[r²SCANh] ZnCrO3 in P-1: band gap calculated with the r2SCANh hybrid functional = 1.46 eV, difference between the direct and fundamental band gaps (r2SCANh) = 0.00 eV